We ran MACE-MPA-0 (machine-learned potential) on SnIn in Imma and found that its volume of the unit cell is 437.8 Å³, its number of atoms in the cell is 16 and its volume per atom is 27.36 Å³.

We ran DFT-r2SCAN on Ca4N2ClI in R-3m and found that its volume of the unit cell (hexagonal axes) is 502.7 Å³, its number of atoms in the cell is 24 and its volume per atom is 20.95 Å³.

When Sn3Si5 in P-43m is calculated with DFT-PBEsol, the volume of the unit cell is 200.1 Å³ and the number of formula units Z is 1.

We ran MACE-MPA-0 (machine-learned potential) on Hf4AlSiC2 in P-6m2 and found that its volume of the unit cell (Z = 1) is 128.8 Å³ and its volume per atom is 16.10 Å³.

When Li3IrH4 in Cmcm is calculated with DFT-r2SCAN, the volume of the unit cell (32 atoms) is 295.0 Å³.

We ran DFT-PBEsol on Ti5CuSb3 in P63/mcm and found that its volume of the unit cell is 306.7 Å³ and its number of formula units Z is 2.

We ran DFT-PBE on HoAu3 in Pmmn and found that its volume of the unit cell (8 atoms) is 159.7 Å³.

We ran PET-OMAD-S (machine-learned potential) on Ir5Cu in P4/mmm and found that its volume of the unit cell is 82.26 Å³ and its number of atoms in the cell is 6.

We ran rVV10 on Sr-åkermanite (distrontium magnesium disilicate) and found that its volume of the unit cell is 339.1 Å³ and its number of atoms in the cell is 24.

When calcium metavanadate in C2/m is calculated with DFT-r2SCAN, the volume of the unit cell is 221.0 Å³ and the number of formula units Z is 2.

When CuAu-ordered Ga2AsP in P-4m2 is calculated with DFT-PBE, the volume of the unit cell is 90.38 Å³ and the number of formula units Z is 1.

We ran DFT-PBEsol on SrAc2S2H4 in I4/mmm and found that its volume of the unit cell (18 atoms) is 330.7 Å³.

When Pd5Sn7 in I4mm is calculated with SevenNet-l3i5 (machine-learned potential), the volume of the unit cell (24 atoms) is 520.4 Å³ and the volume per atom is 21.68 Å³.

We ran HSE12s on TiIrSi in Pnma and found that its volume of the unit cell is 170.3 Å³, its number of formula units Z is 4 and its volume per atom is 14.19 Å³.

We ran DFT-r2SCAN on AuCuS4 in P2/c and found that its volume of the unit cell (Z = 2) is 228.1 Å³.

We ran DFT-r2SCAN on ZrIrCu4 in F-43m and found that its volume of the unit cell (24 atoms) is 317.0 Å³.

We ran PET-MAD-S 1.6 (machine-learned potential) on rhombohedral germanium(II) selenide in R3m and found that its volume of the unit cell (hexagonal axes) is 141.4 Å³ and its number of atoms in the cell is 6.

When Ni5Au3In4 in P3m1 is calculated with r2SCAN-L, the volume of the unit cell (12 atoms) is 192.7 Å³.

We ran DFT-r2SCAN on RbBeVO4 in F-43m and found that its volume of the unit cell (Z = 4) is 448.8 Å³ and its volume per atom is 16.03 Å³.

We ran MACE-MPA-0 (machine-learned potential) on Pb2Ti2P3Cl3 in P-6m2 and found that its volume of the unit cell (Z = 1) is 215.9 Å³ and its volume per atom is 21.59 Å³.

We ran SevenNet-0 (machine-learned potential) on PdPtZn2 in P4/mmm and found that its volume of the unit cell is 58.50 Å³ and its number of formula units Z is 1.

When MoGaAs in P4/nmm is calculated with DFT (LDA), the volume of the unit cell is 90.92 Å³ and the number of atoms in the cell is 6.

We ran PET-MAD-S 1.6 (machine-learned potential) on MgSc2S4 in Fd-3m and found that its volume of the unit cell (56 atoms) is 1212 Å³ and its volume per atom is 21.65 Å³.

When Sn4CdTe5 in I4/m is calculated with PET-OMat-S (machine-learned potential), the volume of the unit cell (20 atoms) is 641.8 Å³.

When RbMn6O12 in P-1 is calculated with DFT-r2SCAN, the volume of the unit cell is 416.9 Å³, the number of atoms in the cell is 38 and the volume per atom is 10.97 Å³.

We ran DFT-r2SCAN on ZnVAlO4 in Imma and found that its volume of the unit cell (28 atoms) is 280.8 Å³.

We ran DFT-r2SCAN on BaRh3Sn2 in P6/mmm and found that its volume of the unit cell is 126.8 Å³ and its number of atoms in the cell is 6.

When Ba2YInTe5 in Cmc21 is calculated with PBE0, the volume of the unit cell (36 atoms) is 1329 Å³.

When 3R-LaCuO2 is calculated with DFT-PBE, the volume of the unit cell (hexagonal axes) is 220.4 Å³ and the number of atoms in the cell is 12.

We ran r2SCAN+rVV10 on Ba2PbInO6 in Fm-3m and found that its volume of the unit cell (Z = 4) is 607.2 Å³ and its volume per atom is 15.18 Å³.

We ran DFT-r2SCAN on CaBe4CN2 in R-3m and found that its volume of the unit cell (hexagonal axes) is 196.8 Å³ and its number of atoms in the cell is 24.

We ran DFT-r2SCAN on La2Rh2Ga in Immm and found that its volume of the unit cell is 220.6 Å³ and its number of atoms in the cell is 10.